Computed values

formula, symmetry, functional, density of states within about 0.2 eV of the Fermi level [states/eV per atom]
YRhAuAg, Pmmm, optB88-vdW, 0.134